HISS run on MgGaScSe2Te2 [C2], same cell size and shape as MgGaAlSe2Te2 finished: calculated smallest direct gap = 2.615 eV
r2SCAN+rVV10 run on intermetallic BaInBi4 [F-43m] finished: colour CIELAB (L*) = 84, colour CIELAB (a*) = -4, colour CIELAB (b*) = 4, colour CIELAB (C*) = 5
r2SCAN run on cubic perovskite SrTaO3(221) surface [Pm-3m] finished: surface energy = 1.26 J/m2
r2SCAN run on Ta4Pt3 [P6/mmm], on the lattice of Ta4Co3 (remark: doubtful) finished: density of states within about 0.2 eV of the Fermi level = 0.412 states/eV per atom
Boltzmann equation in r2SCAN run on BeSiN2 [P-4m2], temperature: 300 finished: mean lattice thermal conductivity in r2SCAN at 300 K = 271.7 W/(m K), lattice thermal conductivity in its worst direction at 300 K by the Boltzmann equation in r2SCAN = 173.23 W/(m K), ratio of the best direction's lattice thermal conductivity to the worst's at 300 K by the Boltzmann equation in r2SCAN = 1.85, mean width of the phonons, as a share of their frequency, at 300 K by the Boltzmann equation in r2SCAN = 0.13 %, share of the lattice thermal conductivity that is tunnelling between modes at 300 K by the Boltzmann equation in r2SCAN = 0.03 %
r2SCAN run on intermetallic ErScNb2Ru4(112) surface [P4/mmm] finished: surface energy = 2.23 J/m2
r2SCAN run on Ca5Pd6In [Immm] finished: nearest neighbours (Pd–In) = 2.83 Å, nearest neighbours (Ca–Pd) = 2.92 Å
r2SCAN+rVV10 shifted to the HSE06 gap run on CsK2AsS4 [I-42m] finished: refractive index at long wavelengths = 1.87, electronic permittivity = 3.51, refractive index at 589 nm = 1.93, birefringence at long wavelengths = 0.019, birefringence at 589 nm = 0.020, Abbe number = 21
r2SCAN run on thallium platinum sulfide (TlPt2S3) [P-3m1] finished: nearest neighbours (Pt–S) = 2.35 Å, nearest neighbours (Tl–Pt) = 3.07 Å
r2SCAN run on PtTeCl2 [P-1], two-dimensional crystal, 1 layer thick finished: surface electron affinity = 5.39 eV
HSE06 run on hafnium zirconium oxide (Hf3ZrO8) [I-42m], (001) facet, terminated by 2 O, with 2 Hf beneath, from the bulk band edges finished: surface ionization energy = 9.06 eV
PBEsol on HSE06 bands run on wurtzite MgSe [P63mc], electrons finished: drift mobility at 300 K (a) = 310 cm²/(V s), drift mobility at 300 K (c) = 280 cm²/(V s)
HSE06 run on α-quartz silicon(IV) oxide [P3221], silicon vacancy (V_Si) (remark: the host may rearrange around v_Si(-2)) finished: metastable transition level above valence band (-1/-2) = 4.19 eV, metastable transition level below conduction band (-1/-2) = 3.59 eV
r2SCAN + spin-orbit coupling run on Pd2P2O7 [C2/c] (remark: The undoped crystal's own electrons and holes change the coefficient by 10 μV/K or more up to 10¹⁹ per cm³ at 900 K, and the second set's often at heavier doping and lower temperature too. Those values, of which some even have their sign reversed, hang on the gap, and on giving electrons and holes the same relaxation time. r2SCAN usually makes a gap too narrow. HSE06 gives these bands a gap of 2.85 eV; The holes are so heavy that they may hop rather than move in bands, which the calculation assumes) finished: undoped carriers of each sign (600 K) = 1.9e+16 per cm³, undoped carriers of each sign (900 K) = 1.4e+18 per cm³
r2SCAN run on intermetallic Zr4PdGa [I422] finished: energy of formation = -0.49 eV/atom
r2SCAN run on iron rhodium silicide (FeRhSi) [P4/nmm] finished: largest spin moment within a sphere = 2.71 μB